Ca2IrGa6 [C2/m]; r2SCAN; incompressibility: 83 GPa
Cr3C2 [Pnma]; r2SCAN; Fermi-level DOS projected onto Cr 3d orbitals (per eV per Cr atom): 0.55; Fermi-level DOS projected onto C 2p orbitals (per eV per C atom): 0.072
monoclinic barium calcium carbonate [P2₁/m], Caᵢ, at the chemical potential limit most favorable to the defect; r2SCAN with HSE06 band edges (remark: further charges may be stable); formation energy (E_F = E_g/2): 5.21 eV
Hg0.3125Cd0.125Mg0.5625S0.4375Se0.5625/GaAs0.375Sb0.625 on InP(110); HSE06 with spin–orbit coupling; VBM of Hg₀.₃₁₂₅Cd₀.₁₂₅Mg₀.₅₆₂₅S₀.₄₃₇₅Se₀.₅₆₂₅ relative to GaAs₀.₃₇₅Sb₀.₆₂₅: -1.739 eV; computed energy gap of Hg₀.₃₁₂₅Cd₀.₁₂₅Mg₀.₅₆₂₅S₀.₄₃₇₅Se₀.₅₆₂₅: 1.986 eV; computed energy gap of GaAs₀.₃₇₅Sb₀.₆₂₅: 0.645 eV
K4HBrCl2 [P2/m]; r2SCAN+rVV10; Cl 3p orbital occupancy per atom: 5.8; chlorine 3p band centre (filled states only, valence band top at zero): -2.55 eV
orthorhombic Ca₂LaAu₂ [Pmmn]; r2SCAN; real permittivity ε′ at 633 nm: -10; imaginary relative permittivity (2nk) at 633 nm: 14
orthorhombic SrIrAs₂ [Cmcm]; r2SCAN; incompressibility: 91 GPa
triclinic LiHC₂O₂ [P1̄]; r2SCAN; shear modulus G: 19.6 GPa; tensile modulus: 50.4 GPa; Poisson coefficient: 0.29; D_calc: 1.82 g cm⁻³; bulk modulus B: 31.7 GPa; Ranganathan–Ostoja-Starzewski anisotropy index: 4.4
PtSiSb [Pbca], electrons; r2SCAN with spin–orbit coupling (remark: The undoped crystal's own electrons and holes change the coefficient by 10 μV/K or more up to 10¹⁸ per cm³ at 300 K, up to 10²⁰ at 600 K and up to 10²⁰ at 900 K, and the second set's often at heavier doping and lower temperature too. Those values, of which some even have their sign reversed, hang on the gap, and on giving electrons and holes the same relaxation time. HSE06 gives these bands a gap of 0.40 eV); maximum power factor per unit relaxation time (PF/τ) at room temperature: 10 ×10¹⁰ W/(m K² s); maximum power factor per unit relaxation time (PF/τ) at 600 K: 28 ×10¹⁰ W/(m K² s); maximum power factor per unit relaxation time (PF/τ) at 900 K: 46 ×10¹⁰ W/(m K² s)
orthorhombic FeTeSe [Pmn2₁]; r2SCAN; Fe 3d orbital occupancy per atom: 6.5; DOS-weighted average of E − E_F over occupied Fe 3d states: -3.14 eV; Te 5s orbital occupancy per atom: 1.9; DOS-weighted average of E − E_F over occupied Te 5s states: -11.73 eV; Te 5p orbital occupancy per atom: 4.3; DOS-weighted average of E − E_F over occupied Te 5p states: -3.55 eV
cubic Ba₂CaFeO₆ [Fm3̄m]; r2SCAN+U; electric field gradient (EFG) V_zz at barium nuclei: 0.00 ×10²¹ V/m²; electric field gradient (EFG) V_zz at calcium nuclei: 0.00 ×10²¹ V/m²; electric field gradient (EFG) V_zz at iron nuclei: 0.00 ×10²¹ V/m²; electric field gradient (EFG) V_zz at oxygen nuclei: 6.72 ×10²¹ V/m²; EFG asymmetry (O): 0.00; absolute value of eQV_zz/h at the oxygen nucleus: 4.16 MHz
monoclinic C₁₅H₇N₃S₂ [P2₁/m]; r2SCAN+rVV10; electron mass parallel to the a-axis: 2.0 m₀; electron effective mass along the b axis: 9.5 m₀; out-of-plane (⊥ ab) electron effective mass m*: 19 m₀
NbOIBr [C2]; r2SCAN+rVV10; valence band DOS mass: 7.1 m₀; effective density of states in the valence band at room temperature: 4.7e+20 cm⁻³; splitting of the top two valence bands: 0.16 eV
Heusler Co₂MnGa; PET-OMat-S (machine-learned potential); lowest optical-branch frequency at the BZ center (negative for an imaginary mode): 225.1 cm-1
trigonal Te(101̄0) with an orthorhombic SnS(100) overlayer; r2SCAN+rVV10; work of separation W_sep: 0.325 J m⁻²; shortest interatomic distance across the interface: 3.41 Å; interface dipole potential: -0.0794 eV
CsK2Au3P2 [R-3m]; r2SCAN+rVV10; electric field gradient (EFG) V_zz at cesium nuclei: -7.74 ×10²¹ V/m²; EFG asymmetry (Cs): 0.00; absolute value of eQV_zz/h at the cesium nucleus: 0.642 MHz; frequency of the uppermost Cs NQR line: 0.137 MHz; electric field gradient (EFG) V_zz at potassium nuclei: 0.23 ×10²¹ V/m²; EFG asymmetry (K): 0.00
rhombohedral Pt₄Cu₃ [R3]; EAM (force field); Hill shear modulus: 53.42 GPa; Hill Young's modulus E_H: 147.8 GPa; single-crystal elastic constant C11: 305.2 GPa; single-crystal elastic constant C12: 173.8 GPa; single-crystal elastic constant C13: 153.6 GPa; single-crystal elastic constant C33: 319.8 GPa
monoclinic KBPO₄F [Cc]; r2SCAN; O 2p orbital occupancy per atom: 5.0; oxygen 2p band centre (filled states only, valence band top at zero): -2.66 eV; F 2p orbital occupancy per atom: 5.6; fluorine 2p band centre (filled states only, valence band top at zero): -3.67 eV
Mg5TeSe4 [Immm]; vdW-DF-cx; volume per atom: 22 Å³/atom
cubic VRu₂Cd [Fm3̄m], at 10 gigapascals; PBEsol; DOS within ~0.2 eV of E_F: 1.104 states/eV per atom; Fermi-surface average of v_F: 2.659 10⁵ m/s
tetragonal silver tetrathiotungstate [P4̄2m]; r2SCAN+rVV10 and r2SCAN; elastic stiffness constant C11: 73.3 GPa; elastic stiffness constant C12: 8.5 GPa; elastic stiffness constant C13: 5.4 GPa; elastic stiffness constant C33: 24.0 GPa; elastic stiffness constant C44: 4.6 GPa; elastic stiffness constant C66: 5.8 GPa
orthorhombic YRh₂B₂ [Fddd]; PET-OMAD-S (machine-learned potential); enthalpy of formation: -0.7 eV atom⁻¹
Pt3Cu2Ag [P-3m1]; r2SCAN; elastic stiffness constant C11: 346 GPa; elastic stiffness constant C12: 144 GPa; elastic stiffness constant C13: 136 GPa; elastic stiffness constant C33: 309 GPa; elastic stiffness constant C44: 47.7 GPa; elastic stiffness constant C14: 19.6 GPa
C7H10Al3FNO12P3 [P-1]; r2SCAN+rVV10; elastic stiffness constant C11: 74.8 GPa; elastic stiffness constant C12: 35.9 GPa; elastic stiffness constant C13: 38.3 GPa; elastic stiffness constant C22: 116 GPa; elastic stiffness constant C23: 36.8 GPa; elastic stiffness constant C33: 85.0 GPa